First-principles data

In2GaPAs2 (I-4m2, #119) by DFT-PBE -> volume of the conventional unit cell 318.9 Å³, number of atoms in the cell 12
Nb4Hf2B4C (C2, #5) by DFT-PBE -> volume of the conventional unit cell 298.4 Å³, number of atoms in the cell 22
In2GaSb3 (P3m1) by HSE12 -> volume of the conventional unit cell 392.0 Å³, number of atoms in the cell 12
Hf2NbTiO8 (P-42m) by CHGNet 0.3.0 (machine-learned potential) -> volume of the conventional unit cell 131.0 Å³, number of atoms in the cell 12
Zn3Au6Ag2 (C2/m, #12) by DFT (r2SCAN) -> volume of the conventional unit cell 363.4 Å³, number of atoms in the cell 22
AlSc2 (P63/mmc, #194) by DFT (r2SCAN) -> volume of the conventional unit cell 127.7 Å³, number of atoms in the cell 6
Cd2BaS3 (Cmmm, #65) by PET-OMat-S (machine-learned potential) -> volume of the conventional unit cell (12 atoms) 347.8 Å³, volume per atom 28.98 Å³
In3CuPt2Sc3 (P-62m, #189) by DFT (r2SCAN) -> volume of the conventional unit cell 169.4 Å³, number of formula units Z 1